DFT results

Mn in dilute solid solution in Mo3Al8 (C2/m) was studied in r2SCAN meta-GGA (remark: it replaces Mo), where its heat of solution at saturation equals 0.38 eV, its change of volume equals -2.4 Å³ per solute atom and its solute moment equals 2.5 μB.

Within r2SCAN meta-GGA, Hf in dilute solid solution in Sc3GaN (Pm-3m) (remark: it replaces Sc) is found to have a heat of solution at saturation of 0.42 eV and a change of volume of -0.6 Å³ per solute atom.

Within r2SCAN meta-GGA, a dilute Cu solute in Y2C3 (I-43d) (remark: it replaces C) is found to have a heat of solution at saturation of 1.78 eV, a change of volume of 8.0 Å³ per solute atom and a strongest binding with a neighbouring vacancy of 2.13 eV.

Sb in dilute solid solution in laitakarite (Bi4Se3) (R-3m) was studied in r2SCAN+rVV10 (remark: it replaces Bi), where its heat of solution at saturation equals 0.02 eV and its change of volume equals -3.0 Å³ per solute atom.